Q: What does r²SCAN give for La2O7Re2 in #227?
A: The magnetic moment per formula unit is 0.00 μB.

Task: estimate the vdW-DF2 result for CrSb3Se6S2 in C2/m (remark: another spin order may be lower).
Answer: magnetic moment per formula unit 1.98 μB

Q: What does r²SCAN give for Ca3TaN3 in Cmcm?
A: The magnetic moment per formula unit is 0.00 μB.

Task: estimate the r²SCAN result for La3Si3Y2 in #193.
Answer: magnetic moment per formula unit 2.39 μB

Q: What does r²SCAN give for CCs3FO3 in #167?
A: The magnetic moment per formula unit is 0.00 μB.

Task: estimate the r²SCAN result for Be2Nb4SiTi in #140.
Answer: magnetic moment per formula unit 0.00 μB

Task: estimate the PBEsol result for FeN in Fm-3m (remark: not the ground state; doubtful).
Answer: magnetic moment per formula unit 2.17 μB

Q: What does r²SCAN give for Cr5Mo11 in #6?
A: The magnetic moment per formula unit is 0.25 μB.

Task: estimate the vdW-DF2 result for Co2Al5 in P63/mmc.
Answer: magnetic moment per formula unit 0.00 μB

Q: What does PBEsol+SOC give for BaNi4O8 in #166 (remark: other calculations of this phase find no net moment)?
A: The magnetic moment per formula unit is 1.95 μB.

Task: estimate the SCAN+rVV10 result for Cl4Cs2I2Ir in #139.
Answer: magnetic moment per formula unit 1.00 μB

Q: What does r²SCAN give for GdHO in R-3m?
A: The magnetic moment per formula unit is 0.00 μB.

Task: estimate the r²SCAN result for BBe4P in #82.
Answer: magnetic moment per formula unit 0.00 μB

Task: estimate the r²SCAN result for Cu3Si2 in #167.
Answer: magnetic moment per formula unit 0.00 μB

Q: What does r²SCAN give for RuSi2 in Cmce?
A: The magnetic moment per formula unit is 0.00 μB.

Task: estimate the r2SCAN+rVV10 result for Mo3Si3Ti2 in #1.
Answer: magnetic moment per formula unit 0.00 μB

Q: What does r2SCAN+rVV10 give for Mg2SSe in #187?
A: The magnetic moment per formula unit is 0.00 μB.

Q: What does r²SCAN give for Ba2KO10V3 in #123?
A: The magnetic moment per formula unit is 0.00 μB.

Q: What does HSE06 give for H3KV in #221?
A: The magnetic moment per formula unit is 0.00 μB.

Task: estimate the r2SCAN+rVV10 result for CuN2Nb in #12.
Answer: magnetic moment per formula unit 0.00 μB

Task: estimate the r2SCAN+rVV10 result for GeIn2N4Zn in #31.
Answer: magnetic moment per formula unit 0.00 μB

Q: What does r²SCAN give for O32Rh16Sr5 in #1 (remark: the magnetic order is undecided)?
A: The magnetic moment per formula unit is 0.05 μB.

Q: What does r2SCAN+rVV10 give for Al2Be3C3 in #194?
A: The magnetic moment per formula unit is 0.00 μB.

Task: estimate the r²SCAN result for ScCo4Ge2 in P42/mnm.
Answer: magnetic moment per formula unit 6.21 μB

Q: What does WC give for Co3Ru in #221?
A: The magnetic moment per formula unit is 3.33 μB.

Q: What does PBE give for Nb2Si3Y3 in #193?
A: The magnetic moment per formula unit is 0.00 μB.

Task: estimate the HSE06 result for IrO8RuSr4 in #65 (remark: another spin order may be lower).
Answer: magnetic moment per formula unit 3.00 μB

Q: What does PBEsol give for spinel Cr2Se4Zn?
A: The magnetic moment per formula unit is 5.99 μB.

Q: What does r2SCAN+U give for Cs3FeO5P in #9?
A: The magnetic moment per formula unit is 0.00 μB.

Q: What does r2SCAN+U+rVV10 give for KNaCo2Cl6 in C2/c?
A: The magnetic moment per formula unit is 0.00 μB.

Task: estimate the r²SCAN result for Gd4N2Se3 in #12.
Answer: magnetic moment per formula unit 0.00 μB

Q: What does r2SCAN+rVV10 give for Be3Po4Zn in #156?
A: The magnetic moment per formula unit is 0.00 μB.